Computed values

Formula & Space group & Theory & Result & measured \\
\hline
LiCrP2S6 & C2/c & r2SCAN+rVV10 shifted to the HSE06 gap & refractive index at long wavelengths 2.41; electronic permittivity 5.83; refractive index at 589 nm 2.56; birefringence at long wavelengths 0.216; birefringence at 589 nm 0.272; Abbe number 12 & - \\
monoclinic Rb₅TlCl₆ & C2/m & r2SCAN+rVV10 shifted to the HSE06 gap & refractive index at long wavelengths 1.63; electronic permittivity 2.67; refractive index at 589 nm 1.66; birefringence at long wavelengths 0.000; birefringence at 589 nm 0.000; Abbe number 35 & - \\
tetragonal Sr₁₁Ru₄O₂₄ & I4₁/a & r2SCAN shifted to the HSE06 gap & refractive index at long wavelengths 2.72; electronic permittivity 7.41; refractive index at 589 nm 3.09; birefringence at long wavelengths 0.116; birefringence at 589 nm 0.343; onset of direct absorption at 1 per μm 1.30 eV & - \\
monoclinic Ba₃Sr₅MnTi₇O₂₄ & Cm & r2SCAN+U shifted to the HSE06 gap & refractive index at long wavelengths 2.24; electronic permittivity 5.04; refractive index at 589 nm 2.34; birefringence at long wavelengths 0.012; birefringence at 589 nm 0.015; Abbe number 18 & - \\
TlHg2AlCl4 & P1 & r2SCAN+rVV10 shifted to the HSE06 gap & refractive index at long wavelengths 2.23; electronic permittivity 4.97; refractive index at 589 nm 2.51; birefringence at long wavelengths 0.322; birefringence at 589 nm 0.687; onset of direct absorption at 1 per μm 2.48 eV & - \\
orthorhombic Tm₃B₅O₁₂ & Pmna & r2SCAN shifted to the HSE06 gap & refractive index at long wavelengths 1.79; electronic permittivity 3.20; refractive index at 589 nm 1.80; birefringence at long wavelengths 0.035; birefringence at 589 nm 0.036; Abbe number 82 & - \\
Sr6Nb2O11 & P1 & r2SCAN shifted to the HSE06 gap & refractive index at long wavelengths 1.93; electronic permittivity 3.72; refractive index at 589 nm 1.97; birefringence at long wavelengths 0.019; birefringence at 589 nm 0.020; Abbe number 34 & - \\
monoclinic NaEr(SO₄)₂ & P2₁/m & r2SCAN shifted to the HSE06 gap & refractive index at long wavelengths 1.62; electronic permittivity 2.63; refractive index at 589 nm 1.63; birefringence at long wavelengths 0.053; birefringence at 589 nm 0.056; Abbe number 79 & - \\
monoclinic ZrP₂O₇ & P2₁/c & r2SCAN shifted to the HSE06 gap & refractive index at long wavelengths 1.61; electronic permittivity 2.60; refractive index at 589 nm 1.63; birefringence at long wavelengths 0.021; birefringence at 589 nm 0.023; Abbe number 51 & - \\
trigonal YZrSbO₆ & P-31c & r2SCAN shifted to the HSE06 gap & refractive index at long wavelengths 1.92; electronic permittivity 3.69; refractive index at 589 nm 1.95; birefringence at long wavelengths 0.096; birefringence at 589 nm 0.102; Abbe number 43 & - \\
trigonal Li₂GeF₆ & P321 & r2SCAN shifted to the HSE06 gap & refractive index at long wavelengths 1.41; electronic permittivity 2.00; refractive index at 589 nm 1.42; birefringence at long wavelengths 0.010; birefringence at 589 nm 0.010; Abbe number 120 & - \\
monoclinic KTlPbS₂ & C2/m & r2SCAN+rVV10 shifted to the HSE06 gap & refractive index at long wavelengths 2.65; electronic permittivity 7.02; refractive index at 589 nm 3.12; birefringence at long wavelengths 0.120; birefringence at 589 nm 0.155; onset of direct absorption at 1 per μm 1.81 eV & - \\
PrZnSbO & P4/nmm & r2SCAN shifted to the HSE06 gap & refractive index at long wavelengths 3.20; electronic permittivity 10.2; refractive index at 589 nm 3.72; birefringence at long wavelengths 0.174; birefringence at 589 nm 0.358; onset of direct absorption at 1 per μm 2.58 eV & - \\
triclinic Ti₂O₃ & P-1 & r2SCAN+U shifted to the HSE06 gap & refractive index at long wavelengths 2.42; electronic permittivity 5.84; refractive index at 589 nm 2.86; birefringence at long wavelengths 0.100; birefringence at 589 nm 0.431; onset of direct absorption at 1 per μm 1.76 eV & Ti2O3 (R-3c): electronic permittivity = 27.7 (along c, IR reflectance oscillator fit) \\
monoclinic CuCmS₂ & P2₁/c & r2SCAN shifted to the HSE06 gap & refractive index at long wavelengths 2.88; electronic permittivity 8.29; refractive index at 589 nm 3.25; birefringence at long wavelengths 0.092; birefringence at 589 nm 0.194; onset of direct absorption at 1 per μm 2.24 eV & - \\
AgPO3 & Pnma & r2SCAN shifted to the HSE06 gap & refractive index at long wavelengths 1.72; electronic permittivity 2.96; refractive index at 589 nm 1.74; birefringence at long wavelengths 0.060; birefringence at 589 nm 0.064; Abbe number 49 & - \\